Simulation summary

Formula	Symmetry	System	Theory	Remark	Result
Ca2MgS3	P-3m1	-	PBEsol+D3(BJ)	-	directionally averaged hole effective mass (harmonic mean) 0.512 m0
sulphur dioxide (SO2)	Aea2	-	PBEsol+D3	-	directionally averaged hole effective mass (harmonic mean) 1.596 m0
Pb5Sn2S5Se2	R3m	-	r²SCAN	doubtful: the gap is so narrow that the bands may be inverted	directionally averaged hole effective mass (harmonic mean) 0.116 m0
LiScAuAl	F-43m	-	MS2	-	directionally averaged hole effective mass (harmonic mean) 0.388 m0
aluminum selenide (Al2Se3)	Pna21	at 3 GPa	GGA-PBEsol	-	directionally averaged hole effective mass (harmonic mean) 0.314 m0
Mg6GeO8	Fm-3m	-	GGA-PBEsol	doubtful	directionally averaged hole effective mass (harmonic mean) 1.121 m0
NaIrTe2	P-3m1	-	LDA (VWN)	-	directionally averaged hole effective mass (harmonic mean) 0.493 m0
CsInBiH	P3m1	-	r²SCAN+D3(BJ)-ATM	doubtful: the gap is so narrow that the bands may be inverted	directionally averaged hole effective mass (harmonic mean) 0.068 m0
Pb3Be2S5	C2/m	-	r²SCAN	doubtful	directionally averaged hole effective mass (harmonic mean) 2.824 m0
Zn2SeTe	P3m1	-	r²SCAN+SOC	-	directionally averaged hole effective mass (harmonic mean) 0.259 m0
Cs2KRbMg2Cd2Sb4	Fmm2	-	r²SCAN	-	directionally averaged hole effective mass (harmonic mean) 0.425 m0; mixing enthalpy with respect to Pmm2 CsRbMgCdSb2 and Pmm2 CsKMgCdSb2 -0.101 meV/atom
Cs3RbPd2Se4	Cm	-	GGA-PBEsol	-	directionally averaged hole effective mass (harmonic mean) 1.055 m0; VRH shear modulus G 11.65 GPa; VRH Young's modulus 30.82 GPa; ω_max(Γ) of the simulation cell 233.7 cm^-1; mixing enthalpy with respect to Immm Rb2PdSe2 and Immm Cs2PdSe2 3.241 meV/atom; polycrystalline Poisson's ratio ν (Hill average) 0.322
Be4CdSe2Te3	R3m	-	r²SCAN	-	directionally averaged hole effective mass (harmonic mean) 0.340 m0
Al2S3	Cm	-	GLLB-SC	doubtful	directionally averaged hole effective mass (harmonic mean) 1.254 m0
SnGa4S7	Pc	-	r²SCAN	-	directionally averaged hole effective mass (harmonic mean) 1.456 m0
Ca6STeSe4	C2/m	-	AM05	-	directionally averaged hole effective mass (harmonic mean) 0.402 m0